LiYPtGe2 (I-4m2) was studied in r2SCAN, where its states at the Fermi level per eV per atom of its element (Y 4d) equals 0.52, its states at the Fermi level per eV per atom of its element (Pt 5d) equals 0.24, its states at the Fermi level per eV per atom of its element (Ge 4s) equals 0.026 and its states at the Fermi level per eV per atom of its element (Ge 4p) equals 0.27.
SrIr2Ge2 (Fmmm) was studied in r2SCAN+SOC, where its volume equals 19.0 Å³/atom.
Within SevenNet-0 (machine-learned potential), Mo15Co (Pm-3m) (-0.75% uniaxial strain along [111]) is found to have a volume of 15.6 Å³/atom.
Within r2SCAN+rVV10, Ta2Nb4GaAl3 (Amm2) is found to have a formation energy of -0.37 eV/atom.
Within r2SCAN+rVV10, the (20-1) surface of Cu2CdGeTeSe3 (Cm) (ending in Ge over CdSe2, from the bulk band edges) is found to have a surface electron affinity of 4.96 eV.
P63/mmc Be(0001) on C2/c Bi2Ti4O11(201) was studied in r2SCAN+rVV10, where its shortest distance across equals 1.56 Å and its interface dipole equals 0.544 eV.
TiIrSi (Pnma) was studied in PBEsol, where its density of states within about 0.4 eV of the Fermi level equals 0.640 states/eV per atom, its shear modulus (Hill average) equals 111.0 GPa, its Young's modulus (Hill average) equals 286.1 GPa, its Poisson's ratio (Hill average) equals 0.289, its longitudinal speed of sound in a polycrystal equals 6.000 km/s and its transverse speed of sound in a polycrystal equals 3.267 km/s.
Within HSE06, the (10-10) surface of ZrPdSi (P-62m) (22.8 Å film) is found to have a work function of 3.18 eV.
Within r2SCAN+rVV10, cadmium diarsenide (Pna21) (at 600 K) is found to have a lattice thermal conductivity of 2.0 W/(m K), an isotopically pure lattice thermal conductivity of 2.0 W/(m K), a lattice thermal conductivity in 100 nm grains of 1.2 W/(m K), a lattice thermal diffusivity of 1.4 mm²/s, an isochoric heat capacity of 1.51 MJ/(m³ K) and a heat capacity weighted anharmonic linewidth percent of frequency of 3.6.
BaB2Se6 (001) (Cmce)/silicon (110) (Fd-3m), coincidence cell 3 was studied in r2SCAN+rVV10, where its work of separation equals 0.913 J/m², its shortest distance across equals 2.31 Å and its interface dipole equals -0.0536 eV.
TiMn2 (P63/mmc) (double counting: fixed, bands: pbesol, kelvin: 600) was studied in PBEsol+DMFT at 600 K with a fixed double counting, where its magnetic ions' share of the states at the poorer edge of the gap by DMFT, taken as 0 if there is no gap or a wide band sets it equals 0.00 % and its mean lasting moment of the Mn atoms by DMFT equals 0.90 μB.
Within r2SCAN with HSE06 band edges, Mg on Ba's site in Ba2MgSi2O7 (P-421m) is found to have a transition level above valence band (+1/0) of 1.30 eV, a transition level below conduction band (+1/0) of 4.97 eV and a transition level above valence band (0/-1) of 6.04 eV.